VTe4O12 (space group #1) was studied in r2SCAN shifted to the HSE06 gap, where its n(0) equals 2.13, its optical permittivity ε_opt equals 4.54, its refractive index at a wavelength of 589 nm equals 2.22, its Δn(λ → ∞) equals 0.219, its optical birefringence at 589 nm equals 0.268 and its photon energy hν at the 1 per micron onset of direct absorption equals 2.63 eV. Cs6RaI8 (space group #148) was studied in r2SCAN+rVV10, where its mean atomic volume equals 54 Å^3/atom. Within r2SCAN+U, CrSiF6 (space group #2) is found to have a constant-volume specific heat capacity at 298 K of 0.774 J g⁻¹ K⁻¹. NdAuIn (space group #189) was studied in r2SCAN, where its electron occupation of the 5d subshell per neodymium atom equals 2.2, its Nd 5d-band center vs. EF (occupied states) equals -2.41 eV, its electron occupation of the 5d subshell per gold atom equals 9.5, its Au 5d-band center vs. EF (occupied states) equals -5.12 eV, its electron occupation of the 5s subshell per indium atom equals 1.2 and its In 5s-band center vs. EF (occupied states) equals -5.78 eV.